DFT results

- CrP (C2/c): MACE-MPA-0 (machine-learned potential) unit cell volume (Z = 4) 92.90 Å³, volume per atom 11.61 Å³
- Nb2SiO5 (P-1): r²SCAN cell volume (32 atoms) 397.8 Å³
- Sr2Y3Te6 (C2/m): r²SCAN+rVV10 volume of the conventional unit cell 762.7 Å³, number of formula units Z 2, volume per atom 34.67 Å³
- KPt6TlB2 (P6/mmm): r²SCAN unit cell volume 155.7 Å³, number of atoms in the cell 10, volume per atom 15.57 Å³
- YbPdPb (P-62m): r²SCAN volume of the conventional unit cell 204.1 Å³, number of formula units Z 3, volume per atom 22.68 Å³
- Ta3Nb5 (Im-3m): PBEsol unit cell volume 281.5 Å³, number of formula units Z 2, volume per atom 17.59 Å³
- InAgTeS (I2_12_12_1): r²SCAN cell volume V (Z = 4) 462.8 Å³
- RbKH2 (P4/mmm): PET-OMAD-S (machine-learned potential) unit cell volume (4 atoms) 96.66 Å³
- Zr3ScO (Pm-3m): r²SCAN+rVV10 cell volume V 93.79 Å³, number of atoms in the cell 5
- AgHf3S6 (P-31m): r²SCAN+rVV10 conventional cell volume (Z = 1) 213.7 Å³
- UB2N (R-3m): r²SCAN conventional cell volume (hexagonal axes) 396.4 Å³, number of atoms in the cell 36
- Ta3C2 (R-3c): PET-OMat-S (machine-learned potential) unit cell volume (hexagonal axes, Z = 6) 388.3 Å³
- Cu2PtY3Mg3 (P-62m): OFR2 volume of the conventional unit cell (Z = 1) 187.9 Å³
- SnPbSTe (I-4m2): PET-OMat-S (machine-learned potential) volume of the unit cell 485.3 Å³, number of formula units Z 4
- PbInS3 (P-31m): HSE06+D3(BJ) unit cell volume (Z = 2) 265.2 Å³
- Cu3V (Pm-3m): SevenNet-l3i5 (machine-learned potential) volume of the unit cell 50.57 Å³, number of formula units Z 1